r2SCAN predicts that Mg3Rh (Cmcm) has a unit cell volume of 295.8 Å³, a number of formula units Z of 4 and a volume per atom of 18.49 Å³.
r2SCAN predicts that perovskite CrTlO3 has a unit cell volume of 221.4 Å³, a number of formula units Z of 4 and a volume per atom of 11.07 Å³.